Computed values

## Ca2Al2Sn2O9 [Pbcn, #60], Li incorporated on the Ca sublattice
r²SCAN with HSE06 band edges results
remark: further charges may be stable
0–0 transition energy for electron capture starting from charge state 0: 3.17 eV
E_rel (e⁻ capture at q = 0): 1.22 eV
average phonon energy for electron capture in charge state 0: 64 meV
lower-bound estimate of the Huang–Rhys parameter S for electron trapping in charge state 0: 18.9
classical activation energy for non-radiative electron capture by a centre of charge 0: 0.78 eV
PL band maximum ħω_max for radiative capture of a CBM electron in charge state 0: 1.95 eV

## orthorhombic silicon(IV) sulfide, S vacancy
r²SCAN+rVV10 with HSE06 band edges results
remark: further charges may be stable
no-phonon line energy for hole trapping by the defect in charge state -1: 3.48 eV
lattice relaxation energy for hole capture by the -1 charge state: 0.73 eV
mean energy of the phonons coupled to hole capture by a centre of charge -1: 32 meV
lower bound on the electron–phonon coupling strength (Huang–Rhys S) for hole capture at defect charge -1: 22.9
crossing-point barrier for nonradiative multiphonon hole capture by the center in charge state -1: 2.58 eV
PL band maximum ħω_max for radiative capture of a VBM hole in charge state -1: 2.74 eV

## rock-salt calcium monoselenide, F incorporated on the Se sublattice
r²SCAN+rVV10 with HSE06 band edges results
no-phonon line energy for hole trapping by the defect in charge state 0: 2.71 eV
lattice relaxation energy for hole capture by the 0 charge state: 0.77 eV
mean energy of the phonons coupled to hole capture by a centre of charge 0: 27 meV
lower bound on the electron–phonon coupling strength (Huang–Rhys S) for hole capture at defect charge 0: 28.6
crossing-point barrier for nonradiative multiphonon hole capture by the center in charge state 0: 1.22 eV
PL band maximum ħω_max for radiative capture of a VBM hole in charge state 0: 1.94 eV

## monoclinic lanthanum monosilicate, Zr incorporated on the La sublattice, atomic position 4e: 0.01, 0.12, 0.23
r²SCAN with HSE06 band edges results
no-phonon line energy for hole trapping by the defect in charge state 0: 5.26 eV
lattice relaxation energy for hole capture by the 0 charge state: 0.85 eV
mean energy of the phonons coupled to hole capture by a centre of charge 0: 51 meV
lower bound on the electron–phonon coupling strength (Huang–Rhys S) for hole capture at defect charge 0: 16.6
crossing-point barrier for nonradiative multiphonon hole capture by the center in charge state 0: 5.70 eV
PL band maximum ħω_max for radiative capture of a VBM hole in charge state 0: 4.41 eV

## Sb4(P2Se6)3 [P21/c, #14], N incorporated on the Se sublattice, atomic position 4e: 0.13, 0.15, 0.06
r²SCAN+rVV10 with HSE06 band edges results
remark: further charges may be stable
0–0 transition energy for electron capture starting from charge state 0: 1.83 eV
E_rel (e⁻ capture at q = 0): 0.47 eV
average phonon energy for electron capture in charge state 0: 21 meV
lower-bound estimate of the Huang–Rhys parameter S for electron trapping in charge state 0: 22.4
classical activation energy for non-radiative electron capture by a centre of charge 0: 0.97 eV
PL band maximum ħω_max for radiative capture of a CBM electron in charge state 0: 1.35 eV

## 3R-molybdenum(IV) telluride, Re incorporated on the Mo sublattice
r²SCAN+rVV10 with HSE06 band edges results
no-phonon line energy for hole trapping by the defect in charge state 0: 0.88 eV
lattice relaxation energy for hole capture by the 0 charge state: 0.17 eV
mean energy of the phonons coupled to hole capture by a centre of charge 0: 14 meV
lower bound on the electron–phonon coupling strength (Huang–Rhys S) for hole capture at defect charge 0: 12.1
crossing-point barrier for nonradiative multiphonon hole capture by the center in charge state 0: 0.72 eV
PL band maximum ħω_max for radiative capture of a VBM hole in charge state 0: 0.71 eV

## lithium metahafnate (Li2HfO3) [C2/c, #15], O vacancy, Wyck. 8f, x/a = 0.23, y/b = 0.42, z/c = 0.51
r²SCAN with HSE06 band edges results
no-phonon line energy for hole trapping by the defect in charge state +1: 3.69 eV
lattice relaxation energy for hole capture by the +1 charge state: 1.27 eV
mean energy of the phonons coupled to hole capture by a centre of charge +1: 58 meV
lower bound on the electron–phonon coupling strength (Huang–Rhys S) for hole capture at defect charge +1: 21.8
PL band maximum ħω_max for radiative capture of a VBM hole in charge state +1: 2.43 eV

## Y2ZnS4 [Pnma], interstitial Y
r²SCAN with HSE06 band edges results
remark: further charges may be stable
no-phonon line energy for hole trapping by the defect in charge state +2: 2.10 eV
lattice relaxation energy for hole capture by the +2 charge state: 0.42 eV
mean energy of the phonons coupled to hole capture by a centre of charge +2: 31 meV
lower bound on the electron–phonon coupling strength (Huang–Rhys S) for hole capture at defect charge +2: 13.2
crossing-point barrier for nonradiative multiphonon hole capture by the center in charge state +2: 1.71 eV
PL band maximum ħω_max for radiative capture of a VBM hole in charge state +2: 1.68 eV

## Cu2BeSiS4 [I-42m, #121], S vacancy
r²SCAN with HSE06 band edges results
no-phonon line energy for hole trapping by the defect in charge state -1: 1.76 eV
lattice relaxation energy for hole capture by the -1 charge state: 0.68 eV
mean energy of the phonons coupled to hole capture by a centre of charge -1: 22 meV
lower bound on the electron–phonon coupling strength (Huang–Rhys S) for hole capture at defect charge -1: 30.5
crossing-point barrier for nonradiative multiphonon hole capture by the center in charge state -1: 0.44 eV
PL band maximum ħω_max for radiative capture of a VBM hole in charge state -1: 1.09 eV

## AgAsTeO6 [P-31c], N on O's site
r²SCAN with HSE06 band edges results
no-phonon line energy for hole trapping by the defect in charge state -1: 1.31 eV
lattice relaxation energy for hole capture by the -1 charge state: 0.30 eV
mean energy of the phonons coupled to hole capture by a centre of charge -1: 39 meV
lower bound on the electron–phonon coupling strength (Huang–Rhys S) for hole capture at defect charge -1: 7.7
crossing-point barrier for nonradiative multiphonon hole capture by the center in charge state -1: 0.83 eV
PL band maximum ħω_max for radiative capture of a VBM hole in charge state -1: 1.00 eV

## beta-zinc(II) oxalate, F incorporated on the O sublattice, atomic position 4e: 0.2, 0.2, 0.82
r²SCAN with HSE06 band edges results
remark: further charges may be stable
no-phonon line energy for hole trapping by the defect in charge state 0: 3.24 eV
lattice relaxation energy for hole capture by the 0 charge state: 1.31 eV
mean energy of the phonons coupled to hole capture by a centre of charge 0: 144 meV
crossing-point barrier for nonradiative multiphonon hole capture by the center in charge state 0: 0.70 eV
PL band maximum ħω_max for radiative capture of a VBM hole in charge state 0: 1.92 eV

## macedonite (lead titanium oxide), Mo interstitial
r²SCAN with HSE06 band edges results
remark: further charges may be stable
no-phonon line energy for hole trapping by the defect in charge state +3: 1.91 eV
mean energy of the phonons coupled to hole capture by a centre of charge +3: 79 meV
emission FWHM at 300 K for hole capture in charge state +3: 0.53 eV